BaZrAs2O8 in C2/m, start: r²SCAN by G0W0 from r²SCAN => minimum direct gap from r²SCAN-based G₀W₀ 6.94 eV, offset of the smallest direct gap above the band gap in G0W0 starting from r2SCAN 0.05 eV
Er2TeS2 in Immm, start: r²SCAN by G0W0 from r²SCAN (remark: 4f levels left out) => minimum direct gap from r²SCAN-based G₀W₀ 3.46 eV, offset of the smallest direct gap above the band gap in G0W0 starting from r2SCAN 0.37 eV